First-principles data

BeNi$_{4}$B$_{4}$ in C2/m / r2SCAN / volume of the unit cell (18 atoms): 141.1 Å³
CrFe2Pd2 in I4/mmm / r2SCAN (remark: doubtful) / volume of the unit cell: 137.0 Å³ / number of formula units Z: 2
monoclinic GaInO$_{3}$ in C2/m / PBE / volume of the unit cell: 257.4 Å³ / number of atoms in the cell: 20 / volume per atom: 12.87 Å³
PtCo$_{2}$RuSi$_{8}$ in Pmmm / PBEsol / volume of the unit cell (12 atoms): 166.0 Å³ / volume per atom: 13.83 Å³
TiSc$_{4}$N$_{5}$ in I4/mmm / r2SCAN / volume of the unit cell: 218.8 Å³ / number of formula units Z: 2
YScN$_{2}$ in Cmmm / r2SCAN / volume of the unit cell (Z = 6): 315.1 Å³
Ga$_{2}$CdGeAs$_{4}$ in I-42m / r2SCAN+rVV10 / volume of the unit cell (Z = 2): 378.9 Å³
K2BaSnI6 in R3, rhombohedral / MACE-MPA-0 (machine-learned potential) / volume of the unit cell (hexagonal axes): 1518 Å³ / number of formula units Z: 3
GeSiO4 in I41md / rigid-ion Morse (force field) / volume of the unit cell (24 atoms): 213.5 Å³
Bi$_{6}$Ga$_{5}$In in C2/m / r2SCAN / volume of the unit cell (Z = 2): 636.7 Å³
LiTaOsSn in F-43m / PET-OMAD-S (machine-learned potential) / volume of the unit cell: 248.7 Å³ / number of atoms in the cell: 16
ZnPt$_{2}$K$_{2}$ in Ibam / PBE / volume of the unit cell: 597.4 Å³ / number of formula units Z: 4
Pd$_{3}$V in Pm-3m / MEAM (force field) / volume of the unit cell (4 atoms): 57.93 Å³
Ti2CuGa5 in P4/mmm / r2SCAN / volume of the unit cell (8 atoms): 117.4 Å³
beta-Zn$_{2}$BaP$_{2}$ / LDA / volume of the unit cell: 198.3 Å³ / number of atoms in the cell: 10
Pt$_{4}$WHf in Pmmm / r2SCAN-L / volume of the unit cell (6 atoms): 97.30 Å³
MnNiSe2O8 in P-3m1 / HSE12s (remark: not the ground state) / volume of the unit cell: 152.6 Å³ / number of formula units Z: 1
Pt$_{7}$Mn in I4/mmm / PET-OMat-S (machine-learned potential) / volume of the unit cell (16 atoms): 246.2 Å³
NaH in P6$_{3}$/mmc / r2SCAN+D4 / volume of the unit cell (4 atoms): 55.33 Å³ / volume per atom: 13.83 Å³
NiCuPd$_{8}$Fe in Cm / PBEsol / volume of the unit cell: 302.7 Å³ / number of atoms in the cell: 22
Rb$_{3}$Cs$_{3}$Cl$_{2}$Br$_{4}$ in C2 / r2SCAN+D3(BJ) / volume of the unit cell: 1011 Å³ / number of formula units Z: 2
CoCu5 in P4/mmm / MACE-MPA-0 (machine-learned potential) / volume of the unit cell (Z = 1): 71.13 Å³ / volume per atom: 11.85 Å³
A15 Nb$_{3}$Ge / PET-OMat-S (machine-learned potential) / volume of the unit cell: 138.3 Å³ / number of atoms in the cell: 8
α-AuSe in C2/m / r2SCAN+D4 / volume of the unit cell: 381.8 Å³ / number of atoms in the cell: 16 / volume per atom: 23.86 Å³